DFT results

Cu$_2$SnSe$_2$S in Cc, temperature: 300; DFT-r2SCAN; share of the heat-carrying phonons' scattering that is by four-phonon collisions at 300 K by the Boltzmann equation in r2SCAN 17.5 %; free path beyond which half of the heat is carried at 300 K by the Boltzmann equation in r2SCAN 248.1 nm